Simulation summary

NaNi₃ScO₅ [P2/m] by r²SCAN -> magnetic moment 0.00 μB/formula unit
LaMn₆GeO₁₂ [P1̄] by r²SCAN (remark: the magnetic order is undecided) -> magnetic moment 1.0 μB/formula unit
AuSb₆ [R3̄] by r²SCAN -> magnetic moment 0.00 μB/formula unit
K₂Co₃V₂O₈(OH)₂ [C2/m] by r2SCAN+U -> net magnetic moment 0.00 μB/formula unit
CaScSi [I4/mmm] by r²SCAN -> magnetic moment 0.00 μB/formula unit
Sc7V2Te2 [Imm2] by optPBE-vdW (remark: another spin order may be lower) -> net moment per formula unit 4.12 μB
Nb₂Mn₃Ge [P6₃/mmc] by DFT-LDA (remark: other calculations of this phase find no net moment) -> magnetic moment 2.75 μB/formula unit
potassium phosphate tribasic [Pmmn] by GGA-PBE -> net magnetic moment per formula unit 0.00 μB
FeCoPt [Pnma] by GGA-PBEsol (remark: another spin order may be lower) -> net moment 4.70 μB per formula unit
CaCoC₂ [Cc] by r²SCAN -> net magnetic moment 1.0 μB/formula unit
Co₂₁Ga₂B₆ [Fm3̄m] by r²SCAN -> magnetic moment 25.96 μB/formula unit
CoVO₄ [P2/c] by r2SCAN+U+rVV10 -> net magnetic moment 0.00 μB/formula unit